Calculated properties

At the r²SCAN+rVV10 level, the Na2Hf(OH)6 bilayer shows a work of separation of 0.449 J/m², a shear stiffness of 53.5 GPa/nm and a gap between the layers' outermost nuclei of 0.483 Å.

According to r²SCAN+rVV10, CaIn2P2 (0001)/rhombohedral InSe (0001) has a work of separation of 0.80 J/m², a shortest distance across of 3.23 Å and an interface dipole of -0.21 eV.

At the r²SCAN+rVV10 level, tetragonal PbTiO3 (100)/SrHfO3 (010) shows a work of separation of 3.07 J/m², a shortest distance across of 1.91 Å and an interface dipole of 2.01 eV.

According to r²SCAN+rVV10, FeF2 (101)/TiO2 (100) [P42/mnm] has a work of separation of 1.71 J/m², a shortest distance across of 1.94 Å and an interface dipole of -1.22 eV.

According to r²SCAN+rVV10, ZrPtGe (100)/Sr3Ti2O7 (001) (remark: this method failed a lab check: work of separation) has a work of separation of 2.13 J/m².

According to r²SCAN+rVV10, Pnma ThSe2(001) on R-3m Bi2Te2Se(0001) has a work of separation of 0.44 J/m² and a shortest distance across of 3.42 Å.

According to r²SCAN+rVV10, Zn2SiO4 (11-20)/ferroelectric orthorhombic ZrO2 (110) has a work of separation of 1.67 J/m², a shortest distance across of 1.99 Å and an interface dipole of 1.92 eV.

According to r²SCAN+rVV10, I41/a BaMoO4(112) on P63/mmc MnTe(0001) has a work of separation of 0.36 J/m², a shortest distance across of 2.01 Å and an interface dipole of -1.04 eV.

According to r²SCAN+rVV10, P213 CoSi(110) on F-43m CdSe(110) (remark: this method failed a lab check: work of separation) has a work of separation of 1.11 J/m².

At the r²SCAN+rVV10 level, R-3m MgAl2Se4(0001) on R-3m RbLaO2(0001) shows a work of separation of 0.182 J/m², a shortest distance across of 3.78 Å and an interface dipole of 1.26 eV.

According to r²SCAN+rVV10, the interface between Bi (0001) and Sc2O3 (110) (remark: this method failed a lab check: a work of adhesion's change between two substrates) has a work of separation of 0.410 J/m², a work of adhesion (at most twice the metal's surface energy) of 0.415 J/m² and a contact angle of 70.6 degrees.

At the r²SCAN+rVV10 level, TiS2 (0001)/monoclinic Ga2O3 (100) shows a work of separation of 0.400 J/m², a shortest distance across of 3.00 Å and an interface dipole of -0.163 eV.